First-principles data

r2SCAN+SOC run on HfFeZn2 (Cmcm) finished: MCA constant = 2.10 MJ/m³, E_MCA = 0.81 meV per magnetic atom, anisotropy field = 14 T, hardness parameter κ = 4.38, upper limit of the energy product = 27 kJ/m³, spin contribution to the magnetization = 0.37 T
r2SCAN+SOC run on chromium selenide Cr₇Se₈ (C2/m) finished: MCA constant = 0.16 MJ/m³, E_MCA = 0.041 meV per magnetic atom, anisotropy field = 0.38 T, hardness parameter κ = 0.43, upper limit of the energy product = 196 kJ/m³, spin contribution to the magnetization = 1.03 T